First-principles data

## tetragonal Zr2Al [I4/mcm]
r2SCAN results
elastic stiffness C11: 134 GPa
elastic stiffness C12: 86.3 GPa
elastic stiffness C13: 85.5 GPa
elastic stiffness C33: 159 GPa
elastic stiffness C44: 73.6 GPa
elastic stiffness C66: 57.7 GPa

## trigonal Ba12SrCa3Ru8O36 [P-3m1]
HSE06 results
calculated VBM–CBM gap: 2.68 eV

## orthorhombic CaAl4S7 [Pmn21], Si substitutional on Al, crystallographic site 4b, atomic coordinates (0.12, 0.65, 0.22)
HSE06 results
(+/−) CTL above the VBM: 3.31 eV
(+/−) CTL below the CBM: 1.21 eV

## monoclinic Cu2SiTe3(1 1 0) surface [Cc]
r2SCAN results
surface energy: 0.38 J m⁻²

## H-lanthanum borate [P21/m], Ge substitutional on B, optimal growth conditions for forming the defect
r2SCAN with HSE06 band edges results
formation energy at the VBM for charge state +1: -1.29 eV
formation energy at the VBM for charge state 0: 1.73 eV
formation energy at the VBM for charge state -1: 4.19 eV

## tetragonal Fr2CuO2 [I4/mmm]
r2SCAN+rVV10 results
EFG tensor eigenvalue Vzz for O: 0.76 ×10²¹ V/m²
asymmetry parameter of the electric field gradient at O: 0.00
O NQCC (absolute value): 0.470 MHz
frequency of the uppermost O NQR line: 0.141 MHz

## tetragonal LaCuCl4 [I41/amd]
r2SCAN+rVV10 results
shortest Cu–Cl bond length: 2.27 Å
shortest La–Cl bond length: 2.82 Å

## tetragonal Ru4Rh5 [I4/mmm]
r2SCAN with the coupling to phonons results
γ (r2SCAN, with SOC correction if any): 28.68 mJ/(mol K²)